With PBEsol+DMFT, we obtain for FeCo3 intermetallic (P6_3/mmc) a largest lasting moment of a d shell in the paramagnet of 1.800 μB, a largest instantaneous moment of a d shell of 2.396 μB and a mass enhancement of the quasiparticles of 2.675. Calculations on YRuAl intermetallic (P-6m2) with PBEsol+DMFT yield a largest lasting moment of a d shell in the paramagnet of 0.060 μB, a largest instantaneous moment of a d shell of 1.465 μB and a mass enhancement of the quasiparticles of 1.070. Calculations on Ti2NiPd5 intermetallic (I4/mmm) with PBEsol+DMFT yield a largest lasting moment of a d shell in the paramagnet of 0.166 μB, a largest instantaneous moment of a d shell of 1.611 μB and a mass enhancement of the quasiparticles of 1.246. With PBEsol+DMFT, we obtain for the cesium vanadium chloride CsVCl3 (P6_3/mmc) (+1% biaxial strain in the (0001) plane) a largest lasting moment of a d shell in the paramagnet of 2.914 μB and a largest instantaneous moment of a d shell of 3.005 μB. Calculations on Co7Al intermetallic (Fm-3m) with PBEsol+DMFT yield a largest lasting moment of a d shell in the paramagnet of 0.735 μB and a largest instantaneous moment of a d shell of 1.651 μB. With PBEsol+DMFT, we obtain for Ni incorporated on the Ca sublattice in K2NiF4-type Ca2O4Si (25% Ni) a largest lasting moment of a d shell in the paramagnet of 1.894 μB and a largest instantaneous moment of a d shell of 1.925 μB. Calculations on VS (Pnma) (-1% biaxial strain in the (001) plane) with PBEsol+DMFT yield a largest lasting moment of a d shell in the paramagnet of 0.355 μB, a largest instantaneous moment of a d shell of 1.870 μB and a mass enhancement of the quasiparticles of 1.443. With PBEsol+DMFT, we obtain for gamma′-Ni3Al (Pm-3m) (+3.6% biaxial strain in the (110) plane, other dimensions held) a largest lasting moment of a d shell in the paramagnet of 0.181 μB, a largest instantaneous moment of a d shell of 1.012 μB and a mass enhancement of the quasiparticles of 1.772. With PBEsol+DMFT, we obtain for Pt2Co3Cu3 intermetallic (C222) a largest lasting moment of a d shell in the paramagnet of 1.430 μB, a largest instantaneous moment of a d shell of 1.806 μB and a mass enhancement of the quasiparticles of 3.159. With PBEsol+DMFT, we obtain for the zirconium molybdenum silicide Zr2MoSi2 (P4/mbm) a largest lasting moment of a d shell in the paramagnet of 0.098 μB, a largest instantaneous moment of a d shell of 1.746 μB and a mass enhancement of the quasiparticles of 1.062. Calculations on the calcium cobalt antimonide CaCoSb2 (P4/nmm) (at 6 GPa) with PBEsol+DMFT yield a largest lasting moment of a d shell in the paramagnet of 0.372 μB, a largest instantaneous moment of a d shell of 1.385 μB and a mass enhancement of the quasiparticles of 1.586. With PBEsol+DMFT, we obtain for RuPdP (F-43m) a largest lasting moment of a d shell in the paramagnet of 0.067 μB, a largest instantaneous moment of a d shell of 1.477 μB and a mass enhancement of the quasiparticles of 1.134. Calculations on Fe2GeSiY (I4mm) with PBEsol+DMFT yield a largest lasting moment of a d shell in the paramagnet of 0.443 μB, a largest instantaneous moment of a d shell of 1.754 μB and a mass enhancement of the quasiparticles of 1.507. Calculations on the calcium vanadium oxide Ca5VO6 (C2/m) with PBEsol+DMFT (remark: not the ground state) yield a largest lasting moment of a d shell in the paramagnet of 2.935 μB and a largest instantaneous moment of a d shell of 3.004 μB. With PBEsol+DMFT, we obtain for the copper molybdenum oxide Cu2MoO5 (C2/m) a largest lasting moment of a d shell in the paramagnet of 0.890 μB and a largest instantaneous moment of a d shell of 0.962 μB. Calculations on Au substituting for Ni in CoNi (P-6m2) (12.5% Au) with PBEsol+DMFT yield a largest lasting moment of a d shell in the paramagnet of 1.026 μB and a largest instantaneous moment of a d shell of 1.677 μB.